First-principles data

Crystal & Symmetry & Functional & Result \\
\hline
Ba$_3$NiSn$_2$O$_9$ & P-3m1 & r²SCAN+U & magnitude of the spin contribution to the nickel magnetic moment in the presence of SOC 1.07 μB \\
Na$_4$Sc$_3$PaTe$_8$ & R-3m & r²SCAN+rVV10 & magnitude of the spin contribution to the protactinium magnetic moment in the presence of SOC 1.09 μB; total spin magnetic moment with spin-orbit coupling 0.08 μB per formula unit \\
Fe$_2$AuAl$_3$ & P4/mmm & r²SCAN & magnitude of the spin contribution to the iron magnetic moment in the presence of SOC 1.65 μB \\
RaPu(PO$_4$)$_2$ & C2/c & r²SCAN+U & magnitude of the spin contribution to the plutonium magnetic moment in the presence of SOC 3.50 μB; total spin magnetic moment with spin-orbit coupling 3.86 μB per formula unit \\
NiPd$_6$Pt$_2$ & C2/m & r²SCAN & magnitude of the spin contribution to the nickel magnetic moment in the presence of SOC 1.24 μB; magnitude of the spin contribution to the palladium magnetic moment in the presence of SOC 0.25 μB; magnitude of the spin contribution to the platinum magnetic moment in the presence of SOC 0.30 μB; total spin magnetic moment with spin-orbit coupling 3.21 μB per formula unit \\
UTi$_3$S$_8$ & C2/m & r²SCAN+rVV10 & magnitude of the spin contribution to the uranium magnetic moment in the presence of SOC 1.35 μB; total spin magnetic moment with spin-orbit coupling 1.88 μB per formula unit \\
Gd$_3$BiO$_7$ & P-1 & r²SCAN & magnitude of the spin contribution to the gadolinium magnetic moment in the presence of SOC 6.82 μB \\
MgFeW$_2$N$_4$ & P2$_1$/m & r²SCAN & magnitude of the spin contribution to the iron magnetic moment in the presence of SOC 3.34 μB; total spin magnetic moment with spin-orbit coupling 3.96 μB per formula unit \\
EuHf(PO$_4$)$_2$ & C2/m & r²SCAN & magnitude of the spin contribution to the europium magnetic moment in the presence of SOC 6.79 μB; total spin magnetic moment with spin-orbit coupling 6.98 μB per formula unit \\
AcMnO$_2$S & Cmcm & r²SCAN & magnitude of the spin contribution to the manganese magnetic moment in the presence of SOC 3.08 μB \\
RaCoO$_3$ & P6$_3$/mmc & r²SCAN+U & magnitude of the spin contribution to the cobalt magnetic moment in the presence of SOC 0.98 μB \\
cubic Laves phase PuPt$_2$ & - & r²SCAN & magnitude of the spin contribution to the plutonium magnetic moment in the presence of SOC 4.80 μB; total spin magnetic moment with spin-orbit coupling 5.03 μB per formula unit \\
HfZrCu$_2$ & P4/mmm & r²SCAN & magnitude of the spin contribution to the hafnium magnetic moment in the presence of SOC 0.22 μB; magnitude of the spin contribution to the zirconium magnetic moment in the presence of SOC 0.53 μB; total spin magnetic moment with spin-orbit coupling 1.49 μB per formula unit \\
LiLa2OsO6 & P21/c & r²SCAN & magnitude of the spin contribution to the osmium magnetic moment in the presence of SOC 1.29 μB \\
Ti$_4$Pt$_2$O & Fd-3m & r²SCAN & magnitude of the spin contribution to the titanium magnetic moment in the presence of SOC 0.15 μB; total spin magnetic moment with spin-orbit coupling 0.89 μB per formula unit \\
Na2CaHgF8 & P2/m & r²SCAN & magnitude of the spin contribution to the mercury magnetic moment in the presence of SOC 0.48 μB \\
Li$_4$Pu$_3$ZrS$_8$ & R-3m & r²SCAN & magnitude of the spin contribution to the plutonium magnetic moment in the presence of SOC 4.61 μB; magnitude of the spin contribution to the zirconium magnetic moment in the presence of SOC 0.27 μB; total spin magnetic moment with spin-orbit coupling 15.53 μB per formula unit \\
Hf$_2$VPd & P4/mmm & r²SCAN & magnitude of the spin contribution to the vanadium magnetic moment in the presence of SOC 1.76 μB \\
Na₂Cr₂US₆ & C2/m & r²SCAN & magnitude of the spin contribution to the chromium magnetic moment in the presence of SOC 2.83 μB; magnitude of the spin contribution to the uranium magnetic moment in the presence of SOC 1.74 μB; total spin magnetic moment with spin-orbit coupling 7.88 μB per formula unit \\
Hf5CoSn3 & P63/mcm & r²SCAN & magnitude of the spin contribution to the cobalt magnetic moment in the presence of SOC 1.31 μB; total spin magnetic moment with spin-orbit coupling 0.58 μB per formula unit \\
Tl$_2$CeSbS$_4$ & Imma & r²SCAN+rVV10 & magnitude of the spin contribution to the cerium magnetic moment in the presence of SOC 0.96 μB \\
Ti2VIr & P4/mmm & r²SCAN & magnitude of the spin contribution to the vanadium magnetic moment in the presence of SOC 1.58 μB \\
CuNpCl₅ & C2/c & r²SCAN+rVV10 & magnitude of the spin contribution to the neptunium magnetic moment in the presence of SOC 2.79 μB; total spin magnetic moment with spin-orbit coupling 2.88 μB per formula unit \\
LaMnPoO6 & C2/c & r²SCAN+U & magnitude of the spin contribution to the manganese magnetic moment in the presence of SOC 3.34 μB \\